r2SCAN+U predicts that Li4Ni3Mn(PO4)4 [Pm] has a n(Ni 3d) per atom summed over filled states of 8.2, a DOS-weighted average of E − E_VBM over occupied Ni 3d states of -3.41 eV, a n(Mn 3d) per atom summed over filled states of 5.2, a DOS-weighted average of E − E_VBM over occupied Mn 3d states of -1.98 eV, a n(P 3p) per atom summed over filled states of 1.1 and a DOS-weighted average of E − E_VBM over occupied P 3p states of -6.51 eV.
r2SCAN meta-GGA gives Fe5Pt6Al [Cmmm] a n(Fe 3d) per atom summed over filled states of 6.5, a band center ε_3d − EF of occupied Fe states of -3.36 eV, a n(Pt 5d) per atom summed over filled states of 9.0, a band center ε_5d − EF of occupied Pt states of -3.94 eV, a n(Al 3p) per atom summed over filled states of 2.4 and a band center ε_3p − EF of occupied Al states of -4.69 eV.
r2SCAN+rVV10 gives Rb3InPu3S8 [R-3m] a n(Rb 4p) per atom summed over filled states of 6.0, a band center ε_4p − EF of occupied Rb states of -11.44 eV, a n(In 5s) per atom summed over filled states of 0.9, a band center ε_5s − EF of occupied In states of -6.52 eV, a n(In 5p) per atom summed over filled states of 1.5 and a n(Pu 6d) per atom summed over filled states of 2.1.
r2SCAN+rVV10 gives Tl2MnUTe4 [P2/m] a n(U 5f) per atom summed over filled states of 3.0, a band center ε_5f − EF of occupied U states of -1.06 eV, a n(Te 5s) per atom summed over filled states of 1.7, a band center ε_5s − EF of occupied Te states of -11.14 eV, a n(Te 5p) per atom summed over filled states of 4.4 and a band center ε_5p − EF of occupied Te states of -2.66 eV.
r2SCAN meta-GGA predicts that HoCoC [P42/mmc] has a n(Ho 5d) per atom summed over filled states of 2.1, a n(Co 3d) per atom summed over filled states of 7.6, a band center ε_3d − EF of occupied Co states of -2.54 eV, a n(C 2p) per atom summed over filled states of 3.4 and a band center ε_2p − EF of occupied C states of -3.40 eV.
r2SCAN meta-GGA predicts that Ca3Pb(CO3)4 [R32] has a n(Pb 6s) per atom summed over filled states of 1.9, a DOS-weighted average of E − E_VBM over occupied Pb 6s states of -5.44 eV, a n(Pb 6p) per atom summed over filled states of 0.8, a DOS-weighted average of E − E_VBM over occupied Pb 6p states of -3.90 eV, a n(C 2p) per atom summed over filled states of 1.4 and a DOS-weighted average of E − E_VBM over occupied C 2p states of -6.06 eV.
r2SCAN+U gives Na4Sc3MoO8 [R-3m] a n(Sc 3d) per atom summed over filled states of 1.2, a DOS-weighted average of E − E_VBM over occupied Sc 3d states of -3.74 eV, a n(Mo 4d) per atom summed over filled states of 4.1, a DOS-weighted average of E − E_VBM over occupied Mo 4d states of -2.74 eV, a n(O 2p) per atom summed over filled states of 5.1 and a DOS-weighted average of E − E_VBM over occupied O 2p states of -3.28 eV.
r2SCAN meta-GGA gives NpB6 [Pm-3m] a n(Np 6d) per atom summed over filled states of 1.7, a band center ε_6d − EF of occupied Np states of -5.35 eV, a n(Np 5f) per atom summed over filled states of 4.3, a band center ε_5f − EF of occupied Np states of -1.25 eV, a n(B 2p) per atom summed over filled states of 2.4 and a band center ε_2p − EF of occupied B states of -6.05 eV.
r2SCAN meta-GGA gives Zr2SnC MAX phase a n(Zr 4d) per atom summed over filled states of 3.0, a band center ε_4d − EF of occupied Zr states of -2.83 eV, a n(Sn 5s) per atom summed over filled states of 1.4, a band center ε_5s − EF of occupied Sn states of -7.66 eV, a n(Sn 5p) per atom summed over filled states of 2.8 and a band center ε_5p − EF of occupied Sn states of -2.99 eV.
r2SCAN meta-GGA predicts that RbInW2O8 [P-3m1] has a n(W 5d) per atom summed over filled states of 3.2, a DOS-weighted average of E − E_VBM over occupied W 5d states of -3.19 eV, a n(O 2p) per atom summed over filled states of 4.8 and a DOS-weighted average of E − E_VBM over occupied O 2p states of -1.70 eV.
r2SCAN meta-GGA gives La2NiPd3Ge4 [P-4m2] a n(Pd 4d) per atom summed over filled states of 9.2, a band center ε_4d − EF of occupied Pd states of -3.75 eV, a n(Ge 4s) per atom summed over filled states of 1.4, a band center ε_4s − EF of occupied Ge states of -8.79 eV, a n(Ge 4p) per atom summed over filled states of 2.8 and a band center ε_4p − EF of occupied Ge states of -3.10 eV.
r2SCAN meta-GGA gives Hf2TaNbC4 [P2/m] a n(Hf 5d) per atom summed over filled states of 2.8, a n(Ta 5d) per atom summed over filled states of 3.6, a n(Nb 4d) per atom summed over filled states of 3.8, a n(C 2p) per atom summed over filled states of 3.3 and a band center ε_2p − EF of occupied C states of -4.03 eV.
r2SCAN+U+rVV10 gives InCrSnCl6 [P312] a n(In 5s) per atom summed over filled states of 1.9, a DOS-weighted average of E − E_VBM over occupied In 5s states of -2.13 eV, a n(In 5p) per atom summed over filled states of 0.8, a n(Cr 3d) per atom summed over filled states of 4.5, a DOS-weighted average of E − E_VBM over occupied Cr 3d states of -3.25 eV and a n(Sn 5s) per atom summed over filled states of 2.0.
r2SCAN meta-GGA gives Y2MgAu3Zn4 [P-4m2] a n(Y 4d) per atom summed over filled states of 2.4, a band center ε_4d − EF of occupied Y states of -2.33 eV, a n(Au 5d) per atom summed over filled states of 9.7, a band center ε_5d − EF of occupied Au states of -5.17 eV, a n(Zn 3d) per atom summed over filled states of 10 and a band center ε_3d − EF of occupied Zn states of -7.58 eV.
r2SCAN meta-GGA gives La2Cu2Al [C2/c] a n(La 5d) per atom summed over filled states of 2.3, a band center ε_5d − EF of occupied La states of -2.01 eV, a n(La 4f) per atom summed over filled states of 0.2, a band center ε_4f − EF of occupied La states of -1.55 eV, a n(Cu 3d) per atom summed over filled states of 9.7 and a band center ε_3d − EF of occupied Cu states of -3.33 eV.
r2SCAN meta-GGA predicts that Sr2Mg3InSn4 [P-4m2] has a n(Sn 5p) per atom summed over filled states of 3.7 and a band center ε_5p − EF of occupied Sn states of -2.46 eV.